Computed values

compound & space group & case & method & remark & result \\
\hline
LaCN$_{2}$Br & P2$_{1}$/m, monoclinic & constrained to the LaCN$_{2}$Cl lattice & PBEsol & - & lowest zone-center optical phonon frequency (negative if imaginary) 81.24 cm-1; mean high-frequency relative permittivity 5.451; directionally averaged long-wavelength refractive index 2.335 \\
HgLa$_{7}$Br$_{12}$ & R$\bar{3}$, rhombohedral & - & r2SCAN+rVV10 & - & energy above hull (E$_{hull}$) 45 meV per atom; cohesive energy E$_{c}$ 4.29 eV atom⁻¹; ρ 5.23 g/cm³; ΔE$_{f}$ with SOC -1.896 eV atom⁻¹ \\
hexagonal cerium orthophosphate & - & - & r2SCAN+U & - & magnetisation μ$_{0M}$ 0.041 T \\
C$_{15}$H$_{14}$ClN$_{3}$O$_{5}$ & P$\bar{1}$, triclinic & - & r2SCAN+rVV10 & - & N 2p orbital occupancy per atom 2.8; VBM-referenced center of mass of the occupied N 2p partial DOS -5.85 eV; Cl 3p orbital occupancy per atom 5.0; VBM-referenced center of mass of the occupied Cl 3p partial DOS -3.44 eV \\
C$_{10}$H$_{14}$Cl$_{2}$N$_{4}$O$_{7}$P$_{2}$ & C2/c, monoclinic & C vacancy defect, Wyckoff position 8f (0.12, 0.17, 0.4), chemical potentials set by the host's decomposition products & r2SCAN+rVV10 with HSE06 band edges & further charges may be stable & E$_{f}$(q = +2, E$_{F}$ = E$_{VBM}$) -0.08 eV; E$_{f}$(q = +1, E$_{F}$ = E$_{VBM}$) 0.93 eV; E$_{f}$(q = 0, E$_{F}$ = E$_{VBM}$) 1.86 eV; E$_{f}$(q = -1, E$_{F}$ = E$_{VBM}$) 4.36 eV; E$_{f}$(q = -2, E$_{F}$ = E$_{VBM}$) 8.59 eV \\
CuFeC & P$\bar{1}$, triclinic & - & r2SCAN & - & ρ 6.48 g/cm³; energy relative to the most stable decomposition products 83 meV per atom; cohesive energy E$_{c}$ 5.31 eV atom⁻¹; N(E$_{F}$) 0.36 per eV per atom \\
PuHgCuO$_{5}$ & C2/c, monoclinic & - & r2SCAN+U & - & magnetisation μ$_{0M}$ 0.096 T \\
KNdS$_{2}$(0001) [R$\bar{3}$m]/Ag$_{3}$PS$_{4}$(010) [Pmn2$_{1}$] stack & - & - & r2SCAN+rVV10 & - & work of separation 0.21 J/m²; shortest nearest-neighbour distance across the interface 3.16 Å; interface dipole potential step ΔV -1.08 eV \\
GaZn$_{2}$CuTe$_{4}$ & I$\bar{4}$2m, tetragonal & temperature: 300 & PBEsol & - & phonon thermal conductivity κ$_{ph}$ in the best heat-conducting direction at room temperature (Boltzmann transport, PBEsol functional) 12.27 W/(m K); κ$_{l}$,avg (300 K, isotopically pure, BTE, PBEsol) 12.49 W/(m K); relative contribution of four-phonon processes to the scattering of heat-carrying modes at room temperature, from the Boltzmann transport equation with the PBEsol functional 17.8 %; Λ$_{50}$ (PBEsol phonon BTE, 300 K) 194.4 nm; PBEsol lattice thermal conductivity κ$_{a}$ at room temperature from the Peierls–Boltzmann equation 12.27 W/(m K); lattice thermal conductivity along the b axis at room temperature from the Boltzmann transport equation with PBEsol 12.27 W/(m K) \\
thallium(I) hexafluorophosphate & R$\bar{3}$m, rhombohedral & +0.8% equibiaxial strain in (0001) & r2SCAN & - & lowest zone-center optical phonon frequency (negative if imaginary) -37.14 cm-1; mean high-frequency relative permittivity 2.207; directionally averaged long-wavelength refractive index 1.486; optical anisotropy Δn (n$_{e}$ − n$_{o}$) 0.032 \\
Cs4Ag2PBi & Amm2 & neutral Bi interstitial, 32-atom cell & r2SCAN & - & maximum host-atom displacement 1.969 Å \\
AuPd$_{2}$Nb & Pm, monoclinic & - & r2SCAN & - & mean Bader effective charge Q$_{B}$ of Nb 1.53 e; mean Bader effective charge Q$_{B}$ of Pd -0.44 e; mean Bader effective charge Q$_{B}$ of Au -0.64 e \\
Ba$_{5}$Si$_{8}$O$_{21}$ & C2/c, monoclinic & O vacancy defect, Wyckoff position 8f (0.2, 0.39, 0.65), at the chemical potential limit most favorable to the defect & r2SCAN with HSE06 band edges & further charges may be stable; The perfect crystal gains by a distortion that a defect or a carrier set off in another calculation, so it is probably unstable at 0 K, and these numbers are for the undistorted form & E$_{f}$(q = +2, E$_{F}$ = E$_{VBM}$) -2.94 eV; E$_{f}$(q = +1, E$_{F}$ = E$_{VBM}$) -0.89 eV; E$_{f}$(q = 0, E$_{F}$ = E$_{VBM}$) 0.84 eV \\
KCaSiO$_{4}$H & P2$_{1}$, monoclinic & - & r2SCAN & - & main component V$_{zz}$ of the EFG tensor at K 2.95 ×10²¹ V/m²; (V$_{xx}$ − V$_{yy}$)/V$_{zz}$ at the K site 0.39; magnitude of the K quadrupole coupling constant 4.30 MHz; maximum potassium nuclear quadrupole resonance (NQR) frequency 2.20 MHz; main component V$_{zz}$ of the EFG tensor at Ca 3.34 ×10²¹ V/m²; (V$_{xx}$ − V$_{yy}$)/V$_{zz}$ at the Ca site 0.61 \\
SnY$_{6}$Ge$_{2}$Se$_{3}$ & C2/m, monoclinic & - & r2SCAN+rVV10 & - & mean imaginary part of the interband dielectric function from 800 to 2500 nm 14 \\
m-zirconium oxide & - & N replacing O next to Al replacing Zr & r2SCAN & Al_Zr–N_O(+6) has rearranged away from the named sites; Al_Zr–N_O(+6) may not be converged; Al_Zr–N_O(+4) has rearranged away from the named sites & (+6/+4) transition level above the valence band 0.02 eV \\